Calculated properties

formula & symmetry & functional & remark & result \\
\hline
monoclinic Cu1 O8 Ta2 Zn2 & C2/c & r2SCAN & - & total magnetization 1.00 μB per formula unit \\
hexagonal Al1 Ce3 S7 Zn1 & P63 & r2SCAN & - & total spin moment per formula unit 3.0 μB \\
orthorhombic Ca1 La1 Ni2 & Amm2 & r2SCAN & - & net moment per formula unit 0.00 μB \\
monoclinic H1 N5 Zr4 & Cm & PBEsol & - & total spin moment 0.00 μB/formula unit \\
cubic Ba1 Mn3 S4 & Pa-3 & r2SCAN & - & net moment 0.00 μB/formula unit \\
orthorhombic La6 O2 Sn3 & Cmmm & r2SCAN+rVV10 & the magnetic order is undecided & total magnetic moment 2.78 μB per formula unit \\
Rb3Pb2CuCl9 & P-3m1 & r2SCAN+rVV10 & - & magnetic moment 0.00 μB/formula unit \\
ZrMoMnOs & I-4m2 & PW91 & - & total spin moment 0.00 μB/formula unit \\
EuCo2P2 & I4/mmm & PBEsol+SOC & - & net moment per formula unit 7.84 μB \\
orthorhombic Cu2 Nb3 O10 & Pbcn & r2SCAN & the magnetic order is undecided & magnetic moment 3.0 μB/formula unit \\
HfVO4 & I-4m2 & RPBE+U & another spin order may be lower & total spin moment 1.00 μB per formula unit \\
orthorhombic B2 Fe5 Y1 & Immm & r2SCAN & - & magnetic moment per formula unit 10.62 μB \\
orthorhombic Fe2 Na3 S4 & I222 & r2SCAN & - & magnetic moment per formula unit 0.00 μB \\
tetragonal Fe3 Ta2 Ti1 & P4/mmm & mBEEF & doubtful: a reported test of magnetic order or of stability may not show what is said of it & magnetic moment 2.13 μB per formula unit \\
monoclinic Br2 Cl6 Os1 & P21/c & r2SCAN+rVV10 & - & total magnetic moment per formula unit 0.00 μB \\
Fe2SeS3 & Pc & r2SCAN & - & magnetic moment 0.00 μB/formula unit \\
tetragonal Ag5 Al1 Mn1 & P4/mmm & HSE06 & - & magnetic moment 0.00 μB/formula unit \\
ZnRhF6 & R-3 & mTASK & - & net moment 1.00 μB/formula unit \\
trigonal Ce1 Ge1 H1 Zn1 & P3m1 & r2SCAN & - & total spin moment 0.00 μB/formula unit \\
BaMgScF7 & Amm2 & r2SCAN & - & total spin moment per formula unit 0.00 μB \\
monoclinic Cs2 Na1 Ta1 Te4 & C2/c & r2SCAN+rVV10 & - & net magnetic moment 0.00 μB per formula unit \\
Ag6RhF12 & R-3 & r2SCAN & - & magnetic moment 3.00 μB per formula unit \\
rhombohedral Cu1 Si3 & R-3m & r2SCAN & - & magnetic moment 0.00 μB/formula unit \\
Rh2ZnTe & Fm-3m & r2SCAN & - & magnetic moment 0.00 μB per formula unit \\
trigonal Cs8 Fe2 O3 Te4 & P-3m1 & r2SCAN+rVV10 & - & total magnetic moment 0.00 μB/formula unit \\
monoclinic As2 Ca2 Co1 O8 & C2/m & r2SCAN & - & total magnetization 0.00 μB per formula unit \\
RbBiO3 & R-3 & PBE & - & net magnetic moment 0.00 μB per formula unit \\
monoclinic Ba2 Ge2 Sr1 & P21/c & r2SCAN & the magnetic order is undecided & total spin moment 0.21 μB/formula unit \\
tetragonal O4 Pd1 Ti1 & I41md & r2SCANh & - & net moment per formula unit 0.00 μB \\
rhombohedral Al4 C7 Si4 & R-3m & r2SCAN & - & net magnetic moment 0.00 μB per formula unit \\
orthorhombic Bi3 Ca7 O2 & Cmmm & r2SCAN+rVV10 & - & total magnetization 0.00 μB per formula unit \\
tetragonal B2 Cr5 Si1 & I4/mcm & PBEsol & - & magnetic moment per formula unit 0.00 μB \\